When IrSbSe (Pca2₁) is calculated with r2SCAN with spin–orbit coupling (remark: The undoped crystal's own electrons and holes change the coefficient by 10 μV/K or more up to 10¹⁸ per cm³ at 900 K, and the second set's often at heavier doping and lower temperature too. Those values hang on the gap, and on giving electrons and holes the same relaxation time. r2SCAN usually makes a gap too narrow. HSE06 gives these bands a gap of 1.55 eV), the undoped conductivity over relaxation time (600 K) is 0.00017 ×10¹⁸ per Ω m s and the undoped conductivity over relaxation time (900 K) is 0.011 ×10¹⁸ per Ω m s.
We ran HSE06 with spin–orbit coupling on Pt₂S₃ (R-3m) and found that its undoped conductivity over relaxation time (300 K) is 190 ×10¹⁸ per Ω m s, its undoped conductivity over relaxation time (600 K) is 190 ×10¹⁸ per Ω m s and its undoped conductivity over relaxation time (900 K) is 190 ×10¹⁸ per Ω m s.